Calculations on CuInMg₂Se₄ in Cm (temperature: 300 K) with r2SCAN+rVV10 yield a lattice component of thermal conductivity (κl) of 4.0 W/mK, a lattice contribution to thermal conductivity in the isotopically pure limit of 4.1 W/mK, a lattice contribution to the thermal conductivity with 100 nm grains of 2.4 W/mK, a lattice thermal diffusivity of 2.6 mm²/s, a constant-volume heat capacity of 1.55 MJ/(m³ K) and a heat-capacity-weighted relative anharmonic linewidth (% of phonon frequency) of 2.3.
With DFT-r2SCAN, we obtain for AgGa₃La₂Zn₄ in P4̄m2 (remark: metallic, and in good metals electrons carry most of the heat) a ratio of bulk modulus to shear modulus of 1.86, a longitudinal sound velocity of 4.38 km/s, a shear-wave speed cs of 2.45 km/s, an average elastic wave velocity vm of 2.73 km/s, a θD of 300 K and a minimum lattice thermal conductivity of 0.70 W/mK.
Calculations on NbO2 in P2/c with DFT-r2SCAN yield a bare plasma frequency ωpl of 1.53 eV, a root-mean-square Fermi velocity of 2.56 ×10⁵ m/s, a resistivity–mean free path product (ρλ) of 55.9 ×10⁻¹⁶ Ω m², an ωp,min of 1.27 eV, a largest principal plasma frequency of 1.88 eV and a resistivity scaling figure of merit ρλ for the best axis of 38.8 ×10⁻¹⁶ Ω m².
Calculations on millerite (NiS) in R3m with DFT-r2SCAN yield a ratio of absorption cross-section to particle volume for a small sphere suspended in water at wavelengths of 400 to 700 nm of 22 μm²/μm³ and a ratio of absorption cross-section to particle volume for a small sphere suspended in water at wavelengths of 700 to 1350 nm of 4.3 μm²/μm³.
With DFT-r2SCAN, we obtain for S₄TlV₂ in Imm2 an n-type DOS effective mass of 3.4 m_0, a conduction band effective density of states Nc at 300 K of 1.6e+20 cm⁻³, an energy distance to the next-lowest conduction band with the same spin orientation of 0.09 eV, an effective mass (holes) of 2.9 m_0, a valence-band density-of-states effective mass of 3.3 m_0 and a valence-band effective DOS at 300 K of 1.5e+20 cm⁻³.
With DFT-HSE06, we obtain for O₆RbTe₂Y in Pnma a calculated Eg^dir of 4.47 eV.
Calculations on FrCuUTe3 in Cmcm with r2SCAN+rVV10 yield a maximum local spin magnetic moment μ_spin within a sphere of 2.17 μB.
With r2SCAN+rVV10 shifted to the HSE06 gap, we obtain for AuLaSe₂ in Pbcm a calculated absorption onset relative to the band gap of 0.16 eV, a photon energy at which the direct absorption coefficient reaches 10 μm⁻¹ of 2.54 eV, a linear absorption coefficient (direct transitions, 589 nm) of 3.1 per μm and an ideal solar conversion efficiency of a 0.5 micron thick PV cell without phonon-assisted absorption of 20.6 %.
Calculations on Rh5ZnAl4 in P4/mmm with DFT-r2SCAN yield a Rh–Al nearest-neighbor distance of 2.53 angstrom and a Rh–Zn nearest-neighbor distance of 2.61 angstrom.
With DFT-r2SCAN, we obtain for BaInNbO₅ in C2/c (remark: has imaginary modes) a largest imaginary phonon frequency of -131 1/cm and a phonon cut-off frequency ν_max of 838 1/cm.
Calculations on the 119Sn Mössbauer spectrum of AgCr4SnSe8 in F-43m with DFT-r2SCAN yield an isomeric shift of Sn referred to CaSnO₃ or SnO₂ of 2.71 mm/s and a Sn quadrupole splitting of 0.00 mm/s.
With r2SCAN+rVV10, we obtain for orthorhombic ITl a calculated Eg^dir of 2.40 eV and a calculated Eg (with SOC) of 1.87 eV. Measurements on it find a band gap of 2.79 eV and a band gap of 2.8 eV.
Calculations on conduction-band electrons in AuCu₃S₂ in P1 with r2SCAN + spin-orbit coupling (remark: The undoped crystal's own electrons and holes change the coefficient by 10 μV/K or more up to 10¹⁸ per cm³ at 600 K and up to 10¹⁹ at 900 K, and the second set's often at heavier doping and lower temperature too. Those values hang on the gap, and on giving electrons and holes the same relaxation time. r2SCAN usually makes a gap too narrow. HSE06 gives these bands a gap of 1.12 eV) yield a S (900 K, doping 1e+18 cm⁻³) of -180 uV/K, a S (900 K, doping 1e+19 cm⁻³) of -343 uV/K, a S (900 K, doping 1e+20 cm⁻³) of -224 uV/K and a S (900 K, doping 1e+21 cm⁻³) of -79 uV/K.
Calculations on conduction-band electrons in Mo₂O₈Zr in C2/c with r2SCAN + spin-orbit coupling yield a maximum PF/τ at 300 K of 6.7 ×10¹⁰ W/(m K² s), a maximum PF/τ at 600 K of 15 ×10¹⁰ W/(m K² s) and a maximum PF/τ at 900 K of 20 ×10¹⁰ W/(m K² s).
Calculations on GeSb2Te4 in R3m (at 300 K) with r2SCAN+rVV10 yield a median speed of heat-carrying phonons along the lowest-κ direction of 0.72 km/s and a median τ of heat-carrying phonons along the direction of lowest κ of 25 ps.
With r2SCAN+rVV10, we obtain for CuPbRbS₂ in P2/c a Cu-site Vzz of -11.2 ×10²¹ V/m², a Cu-site field-gradient asymmetry parameter of 0.12, a magnitude of the Cu quadrupole coupling constant of 59.5 MHz, a max. NQR freq. (Cu) of 29.8 MHz, a S-site Vzz of -4.12 ×10²¹ V/m² and a S-site field-gradient asymmetry parameter of 0.21.